Calculated properties

monoclinic C₃HfY₂ (space group C2/m)
functional: PET-MAD-S 1.6 (machine-learned potential)
unit-cell volume (12 atoms): 181.1 Å³
volume per atom: 15.09 Å³

LiInTe2 (space group P3m1)
functional: r2SCAN meta-GGA
cell volume: 132.9 Å³
number of formula units Z: 1

hexagonal GaTiZn (space group P6₃/mmc)
functional: HSE12s
unit cell volume (6 atoms): 91.31 Å³

triclinic MoN₂Na₄S₂ (space group P1̄)
functional: PET-MAD-S 1.6 (machine-learned potential)
cell volume V (18 atoms): 365.4 Å³
volume per atom: 20.30 Å³